* BeB2O4 (Cc): r²SCAN conventional cell volume (Z = 8) 398.7 Å³
* Ti3MoCo3Al (P-6m2): PET-OMat-S (machine-learned potential) conventional cell volume (8 atoms) 111.1 Å³, volume per atom 13.89 Å³
* MgB3N3Se (P-1): r²SCAN conventional cell volume 227.2 Å³, number of formula units Z 2
* monoclinic Ba$_2$LaTaO$_6$ (No. 12): PET-OMAD-S (machine-learned potential) conventional cell volume 322.2 Å³, number of formula units Z 2, volume per atom 16.11 Å³